At the DFT (r2SCAN) level, CoSnCl5F (P1) shows a conventional cell volume of 171.9 Å³ and a number of formula units Z of 1.

According to PET-OMAD-S (machine-learned potential), FeSi-type PdAl has a volume of the unit cell (Z = 4) of 114.0 Å³.

According to HSEsol, CsZnSb (P63/mmc) has a conventional cell volume of 212.0 Å³ and a number of formula units Z of 2.

At the DFT (r2SCAN) level, Mn2FeH2 (I4/mmm) shows a volume of the unit cell (Z = 2) of 90.10 Å³.

According to vdW-DF-C09, In2SeS (P2/m) has a unit cell volume of 223.5 Å³ and a number of formula units Z of 2.

At the WC level, Ca3Sc2O6 (I4/mmm) shows a unit cell volume of 298.2 Å³ and a number of formula units Z of 2.

According to DFT (r2SCAN), LiCdC12 (P6/mmm) (remark: doubtful: it relaxed to a cell whose proportions differ from the given one's by over 8%) has a unit-cell volume of 171.2 Å³ and a number of atoms in the cell of 14.

According to r2SCAN+U, FeSiO2(OH)2 (Pm) has a cell volume (Z = 1) of 60.16 Å³ and a volume per atom of 7.520 Å³.

According to DFT (r2SCAN), LaCoN (P42/mmc) has a unit-cell volume (6 atoms) of 99.78 Å³ and a volume per atom of 16.63 Å³.

At the r2SCAN+U level, Sr2Fe2O5 (Fmmm) shows a unit cell volume of 985.7 Å³, a number of atoms in the cell of 72 and a volume per atom of 13.69 Å³.

According to DFT (PBEsol), Ga4Sb3As (P3m1) has a unit-cell volume of 216.3 Å³ and a number of formula units Z of 1.

According to DFT (r2SCAN), MnNiGe (F-43m) has a volume of the unit cell of 173.8 Å³ and a number of formula units Z of 4.

At the r2SCAN+rVV10 level, C13H20N2O (P-1) shows a conventional cell volume (72 atoms) of 556.6 Å³ and a volume per atom of 7.730 Å³.

At the DFT (PBEsol) level, LaCu3Ge (Cm) shows a unit cell volume (10 atoms) of 171.1 Å³ and a volume per atom of 17.11 Å³.

According to r2SCAN+D4, CuAu3I4 (C2/m) has a unit cell volume of 511.4 Å³ and a number of formula units Z of 2.

According to hybrid DFT (HSE06), SrMg2N2 (Pnma) has a unit cell volume (20 atoms) of 279.0 Å³.

According to CHGNet 0.3.0 (machine-learned potential), PtTe (P63/mmc) has a volume of the conventional unit cell of 89.32 Å³ and a number of formula units Z of 2.

At the DFT (r2SCAN) level, LaBiLu2O6 (P-3m1) shows a cell volume (10 atoms) of 159.4 Å³ and a volume per atom of 15.94 Å³.

At the r2SCAN+D3(BJ)-ATM level, RbCu4P3 (R-3m) shows a cell volume V (hexagonal axes) of 422.2 Å³ and a number of formula units Z of 3.

At the HSEsol level, Gd5Si3 (P63/mcm) shows a unit cell volume (16 atoms) of 399.0 Å³.

According to r2SCAN+D3(BJ), Bi2Sb3GaTe9 (Cm) has a volume of the unit cell (Z = 2) of 983.7 Å³ and a volume per atom of 32.79 Å³.

At the GFN1-xTB (tight binding) level, Ag2ClBr (Amm2) shows a unit cell volume (8 atoms) of 186.9 Å³ and a volume per atom of 23.36 Å³.

At the DFT (r2SCAN) level, Ba2MgF6 (I4/mmm) shows a unit cell volume of 266.6 Å³, a number of atoms in the cell of 18 and a volume per atom of 14.81 Å³.

At the r2SCAN+rVV10 level, TaFeP (Pnma) shows a conventional cell volume (12 atoms) of 148.1 Å³ and a volume per atom of 12.34 Å³.

According to DFT (r2SCAN), Fe4GaAl5 (Pmmm) has a unit-cell volume of 129.4 Å³, a number of formula units Z of 1 and a volume per atom of 12.94 Å³.

According to DFT (r2SCAN), Cs3NbF8 (P63mc) has a volume of the unit cell (24 atoms) of 481.9 Å³.

At the DFT (r2SCAN) level, RbTcN2 (Fd-3m) shows a unit cell volume of 619.5 Å³ and a number of formula units Z of 8.

According to r2SCAN+SOC, CsCl-type ScRu has a volume of the conventional unit cell (2 atoms) of 32.83 Å³.

According to DFT (r2SCAN), LiCuTa2O6 (R3) has a conventional cell volume (hexagonal axes) of 323.1 Å³ and a number of formula units Z of 3.

According to SevenNet-l3i5 (machine-learned potential), Ba2CuSe3 (P-6) has a unit-cell volume (Z = 1) of 238.6 Å³.

At the PBE+D3(BJ) level, Se (Pmma) (remark: doubtful: it relaxed to a cell whose proportions differ from the given one's by over 8%) shows a volume of the conventional unit cell of 87.46 Å³, a number of atoms in the cell of 4 and a volume per atom of 21.87 Å³.

At the r2SCAN+rVV10 level, NaBiSe2 (Fd-3m) shows a cell volume V (Z = 16) of 1683 Å³.